We ran r2SCAN+rVV10 on NiInZrTe3 (#11) and found that its Ni 3d PDOS at E_F (states/eV/Ni atom) is 0.89, its In 5s PDOS at E_F (states/eV/In atom) is 0.13, its In 5p PDOS at E_F (states/eV/In atom) is 0.051, its Zr 4d PDOS at E_F (states/eV/Zr atom) is 0.50, its Te 5s PDOS at E_F (states/eV/Te atom) is 0.008 and its Te 5p PDOS at E_F (states/eV/Te atom) is 0.30.
We ran r²SCAN on rhodium diantimonide (RhSb2) (#58) and found that its Rh 4d PDOS at E_F (states/eV/Rh atom) is 0.24, its Sb 5s PDOS at E_F (states/eV/Sb atom) is 0.018 and its Sb 5p PDOS at E_F (states/eV/Sb atom) is 0.19.
We ran r²SCAN on Ba6RhAu3 (#14) and found that its Ba 5d PDOS at E_F (states/eV/Ba atom) is 0.69, its Rh 4d PDOS at E_F (states/eV/Rh atom) is 0.13 and its Au 5d PDOS at E_F (states/eV/Au atom) is 0.024.
When SrCu2ZnGa (Imm2) is calculated with r²SCAN, the Sr 4d PDOS at E_F (states/eV/Sr atom) is 0.46, the Cu 3d PDOS at E_F (states/eV/Cu atom) is 0.099, the Zn 3d PDOS at E_F (states/eV/Zn atom) is 0.010, the Ga 4s PDOS at E_F (states/eV/Ga atom) is 0.044 and the Ga 4p PDOS at E_F (states/eV/Ga atom) is 0.77.
When Sc2ZrGa9 (#123) is calculated with r²SCAN, the Sc 3d PDOS at E_F (states/eV/Sc atom) is 0.44, the Zr 4d PDOS at E_F (states/eV/Zr atom) is 0.55, the Ga 4s PDOS at E_F (states/eV/Ga atom) is 0.11 and the Ga 4p PDOS at E_F (states/eV/Ga atom) is 0.20.
When Y4RuAg (#216) is calculated with r²SCAN, the Y 4d PDOS at E_F (states/eV/Y atom) is 1.45, the Ru 4d PDOS at E_F (states/eV/Ru atom) is 0.45 and the Ag 4d PDOS at E_F (states/eV/Ag atom) is 0.064.
When Ti2TaGaC2 (#194) is calculated with r²SCAN, the Ti 3d PDOS at E_F (states/eV/Ti atom) is 0.66, the Ta 5d PDOS at E_F (states/eV/Ta atom) is 0.52, the Ga 4s PDOS at E_F (states/eV/Ga atom) is 0.013, the Ga 4p PDOS at E_F (states/eV/Ga atom) is 0.12 and the C 2p PDOS at E_F (states/eV/C atom) is 0.039.
When IrAgZn2 (#225) is calculated with r²SCAN, the Ir 5d PDOS at E_F (states/eV/Ir atom) is 0.51, the Ag 4d PDOS at E_F (states/eV/Ag atom) is 0.075 and the Zn 3d PDOS at E_F (states/eV/Zn atom) is 0.011.
We ran r²SCAN on LaNi2SnAs (P4/nmm) and found that its As 4p PDOS at E_F (states/eV/As atom) is 0.35.
We ran r²SCAN on NbCoB (#11) and found that its Nb 4d PDOS at E_F (states/eV/Nb atom) is 0.37, its Co 3d PDOS at E_F (states/eV/Co atom) is 0.68 and its B 2p PDOS at E_F (states/eV/B atom) is 0.14.
We ran r²SCAN on Zr3Al5 (#139) and found that its Zr 4d PDOS at E_F (states/eV/Zr atom) is 0.76 and its Al 3p PDOS at E_F (states/eV/Al atom) is 0.16.
When SrHg2 (#191) is calculated with r²SCAN, the Sr 4d PDOS at E_F (states/eV/Sr atom) is 0.74 and the Hg 5d PDOS at E_F (states/eV/Hg atom) is 0.009.
We ran r²SCAN on Y2InSn2 (#127) and found that its Y 4d PDOS at E_F (states/eV/Y atom) is 0.64, its In 5s PDOS at E_F (states/eV/In atom) is 0.23, its In 5p PDOS at E_F (states/eV/In atom) is 0.23, its Sn 5s PDOS at E_F (states/eV/Sn atom) is 0.047 and its Sn 5p PDOS at E_F (states/eV/Sn atom) is 0.23.
We ran r2SCAN+U+rVV10 on NaPb2MnCl8 (#10) and found that its Pb 6s PDOS at E_F (states/eV/Pb atom) is 0.14, its Pb 6p PDOS at E_F (states/eV/Pb atom) is 0.019, its Mn 3d PDOS at E_F (states/eV/Mn atom) is 0.42 and its Cl 3p PDOS at E_F (states/eV/Cl atom) is 0.20.
When YPdIn4 (Cmcm) is calculated with r²SCAN, the Y 4d PDOS at E_F (states/eV/Y atom) is 0.48, the Pd 4d PDOS at E_F (states/eV/Pd atom) is 0.11, the In 5s PDOS at E_F (states/eV/In atom) is 0.048 and the In 5p PDOS at E_F (states/eV/In atom) is 0.18.
We ran r²SCAN on Ba3Ca2Mg7 (R-3m) and found that its Ba 5d PDOS at E_F (states/eV/Ba atom) is 1.63 and its Ca 3d PDOS at E_F (states/eV/Ca atom) is 0.89.
When Na3Ni2PtO6 (#12) is calculated with r2SCAN+U, the Ni 3d PDOS at E_F (states/eV/Ni atom) is 0.47, the Pt 5d PDOS at E_F (states/eV/Pt atom) is 1.35 and the O 2p PDOS at E_F (states/eV/O atom) is 0.69.
When Sc4Mg5In (C2/m) is calculated with r²SCAN, the Sc 3d PDOS at E_F (states/eV/Sc atom) is 1.24, the In 5s PDOS at E_F (states/eV/In atom) is 0.009 and the In 5p PDOS at E_F (states/eV/In atom) is 0.24.
When NbWMo6 (#123) is calculated with r²SCAN, the Nb 4d PDOS at E_F (states/eV/Nb atom) is 0.29, the W 5d PDOS at E_F (states/eV/W atom) is 0.26 and the Mo 4d PDOS at E_F (states/eV/Mo atom) is 0.38.
When Ba2Au4In3Sn (P-4m2) is calculated with r²SCAN, the Ba 5d PDOS at E_F (states/eV/Ba atom) is 0.71, the Au 5d PDOS at E_F (states/eV/Au atom) is 0.10, the In 5s PDOS at E_F (states/eV/In atom) is 0.078, the In 5p PDOS at E_F (states/eV/In atom) is 0.80, the Sn 5s PDOS at E_F (states/eV/Sn atom) is 0.058 and the Sn 5p PDOS at E_F (states/eV/Sn atom) is 0.44.
When La2Pt2Si (#71) is calculated with r²SCAN, the La 5d PDOS at E_F (states/eV/La atom) is 0.72, the La 4f PDOS at E_F (states/eV/La atom) is 0.064, the Pt 5d PDOS at E_F (states/eV/Pt atom) is 0.10 and the Si 3p PDOS at E_F (states/eV/Si atom) is 0.21.
We ran r2SCAN+U on SrLa2Co3O9 (#2) and found that its Sr 4d PDOS at E_F (states/eV/Sr atom) is 0.002, its La 5d PDOS at E_F (states/eV/La atom) is 0.002, its La 4f PDOS at E_F (states/eV/La atom) is 0.001, its Co 3d PDOS at E_F (states/eV/Co atom) is 0.12 and its O 2p PDOS at E_F (states/eV/O atom) is 0.075.
We ran r²SCAN on Fe2Rh6B (#225) and found that its Fe 3d PDOS at E_F (states/eV/Fe atom) is 0.23, its Rh 4d PDOS at E_F (states/eV/Rh atom) is 0.73 and its B 2p PDOS at E_F (states/eV/B atom) is 0.088.
We ran r2SCAN+rVV10 on Ba3WN3 (P63/m) and found that its Ba 5d PDOS at E_F (states/eV/Ba atom) is 0.23, its W 5d PDOS at E_F (states/eV/W atom) is 0.040 and its N 2p PDOS at E_F (states/eV/N atom) is 0.013.
We ran r²SCAN on Ca3Pt6SiB2 (#166) and found that its Ca 3d PDOS at E_F (states/eV/Ca atom) is 0.25, its Pt 5d PDOS at E_F (states/eV/Pt atom) is 0.20, its Si 3p PDOS at E_F (states/eV/Si atom) is 0.37 and its B 2p PDOS at E_F (states/eV/B atom) is 0.26.
When CaLaCo2Ge4 (Amm2) is calculated with r²SCAN, the Ca 3d PDOS at E_F (states/eV/Ca atom) is 0.32, the La 5d PDOS at E_F (states/eV/La atom) is 0.52, the La 4f PDOS at E_F (states/eV/La atom) is 0.076, the Co 3d PDOS at E_F (states/eV/Co atom) is 0.95, the Ge 4s PDOS at E_F (states/eV/Ge atom) is 0.038 and the Ge 4p PDOS at E_F (states/eV/Ge atom) is 0.30.
When YPtZn4 (#63) is calculated with r²SCAN, the Y 4d PDOS at E_F (states/eV/Y atom) is 1.05, the Pt 5d PDOS at E_F (states/eV/Pt atom) is 0.18 and the Zn 3d PDOS at E_F (states/eV/Zn atom) is 0.009.
When Ag2Au6In (#12) is calculated with r²SCAN, the Ag 4d PDOS at E_F (states/eV/Ag atom) is 0.052, the Au 5d PDOS at E_F (states/eV/Au atom) is 0.079, the In 5s PDOS at E_F (states/eV/In atom) is 0.13 and the In 5p PDOS at E_F (states/eV/In atom) is 0.44.
When NbRhPdPt (I-4m2) is calculated with r²SCAN, the Nb 4d PDOS at E_F (states/eV/Nb atom) is 0.73, the Rh 4d PDOS at E_F (states/eV/Rh atom) is 0.66, the Pd 4d PDOS at E_F (states/eV/Pd atom) is 0.45 and the Pt 5d PDOS at E_F (states/eV/Pt atom) is 0.37.
When BaMgAg2 (#160) is calculated with r²SCAN, the Ba 5d PDOS at E_F (states/eV/Ba atom) is 0.93 and the Ag 4d PDOS at E_F (states/eV/Ag atom) is 0.032.
When Sc5Ga4 (#12) is calculated with r²SCAN, the Sc 3d PDOS at E_F (states/eV/Sc atom) is 0.82, the Ga 4s PDOS at E_F (states/eV/Ga atom) is 0.011 and the Ga 4p PDOS at E_F (states/eV/Ga atom) is 0.24.
When Sc5Rh2 (#72) is calculated with r²SCAN, the Sc 3d PDOS at E_F (states/eV/Sc atom) is 1.08 and the Rh 4d PDOS at E_F (states/eV/Rh atom) is 0.29.